{"compound": "Ti3Co3Ge2Si", "space_group": "P-62m", "method": "DFT-PBEsol", "magnetic moment per formula unit [μB]": 0.30}
{"compound": "HfV₃O₈", "space_group": "C2/m", "method": "DFT-PBEsol", "remark": "another spin order may be lower", "net magnetic moment [μB per formula unit]": 3.0}
{"compound": "Ti2Co3Sn2", "space_group": "R-3m", "method": "DFT-r2SCAN", "remark": "the magnetic order is undecided", "total magnetic moment per formula unit [Bohr magnetons]": 1.07}
{"compound": "awaruite (FeNi₃)", "method": "r2SCAN+D4", "magnetic moment [μB/formula unit]": 5.29}
{"compound": "Sc₄FeCu₃", "space_group": "P4/mmm", "method": "DFT-r2SCAN", "magnetic moment [μB per formula unit]": 0.00}
{"compound": "Mg3MnSe4", "space_group": "P-43m", "method": "r2SCAN+rVV10", "magnetic moment [μB per formula unit]": 0.00}
{"compound": "CoNi₃Se₂S₂", "space_group": "Cmm2", "method": "DFT-PBEsol", "total magnetic moment [μB/formula unit]": 1.44}
{"compound": "Cs4PaO2(CO3)3", "space_group": "C2/c", "method": "DFT-r2SCAN", "total magnetic moment per formula unit [μB]": 1.00}